Calculated properties

DFT-HSE06 gives intermetallic Nb2VAu2 (#139) an enthalpy of formation of -0.16 eV per atom. r²SCAN+U predicts that strontium chromium oxide (Sr3Cr2O8) (#5) has an enthalpy of formation of -2.67 eV per atom. DFT-r2SCAN gives YGa2Sb (P4/mmm) an enthalpy of formation of -0.51 eV per atom. MACE-MPA-0 (machine-learned potential) predicts that ordered CdSiP0.5Sb0.5As (#5) has an enthalpy of formation of -0.10 eV per atom. DFT-r2SCAN predicts that HfV4O12 (Pbcn) has an enthalpy of formation of -2.67 eV per atom. DFT-PBEsol gives indium aluminum phosphide (In2AlP3) (#36) an enthalpy of formation of -0.31 eV per atom. DFT-r2SCAN gives CsRbAl2As2O7 (Imm2) an enthalpy of formation of -2.31 eV per atom. MACE-MPA-0 (machine-learned potential) gives yttrium gold oxide (YAuO2) (#166) an enthalpy of formation of -2.36 eV per atom. DFT-r2SCAN predicts that intermetallic La2Zn2Ga (#12) has an enthalpy of formation of -0.46 eV per atom. HSEsol predicts that ZnGaPS (#160) has an enthalpy of formation of -0.71 eV per atom. r²SCAN+rVV10 predicts that C37H28O4 (#82) has an enthalpy of formation of 0.04 eV per atom. r²SCAN+rVV10 predicts that rubidium sodium zirconium telluride (Rb2Na2ZrTe4) (#21) has an enthalpy of formation of -1.12 eV per atom.